Simulation summary

crystal, space group, method, elastic shear modulus [GPa], Young's modulus [GPa], transverse contraction ratio, calculated density [g cm⁻³], bulk modulus under hydrostatic loading [GPa], elastic anisotropy index Aᵁ
MgAg₁₂Al₆, R3̄, r²SCAN, 32.3, 87.8, 0.36, 7.81, 104, 1.7